Calculated properties

| Crystal | Symmetry | Functional | Size of the spin moment per nickel atom with spin-orbit interaction included [Bohr magnetons] |
|---|---|---|---|
| Ca3NiPd6Pt2 | R-3m, #166 | DFT (r2SCAN) | 0.85 |